Simulation summary

## F-43m GaAs(110) on Pm-3m BaSnO3(100), fit 3
r2SCAN+rVV10 results
interface separation energy: 1.01 J m⁻²
shortest film–substrate distance: 1.89 angstrom
interface dipole: 0.825 eV